First-principles data

r2SCAN meta-GGA predicts that Al$_{4}$Th$_{3}$ [Immm] has a unit cell volume of 358.7 Å³, a number of atoms in the cell of 14 and a volume per atom of 25.62 Å³.
r2SCAN meta-GGA gives L12 Pt3Pb [Pm-3m] a unit cell volume (Z = 1) of 68.83 Å³.
HISS gives AsFe$_{2}$LaSb [Cmcm] (remark: doubtful: the cell isn't fully relaxed) a unit cell volume (20 atoms) of 434.2 Å³ and a volume per atom of 21.71 Å³.
PET-OMAD-S (machine-learned potential) predicts that HfMoNb [P4/nmm] has a unit cell volume of 107.7 Å³ and a number of atoms in the cell of 6.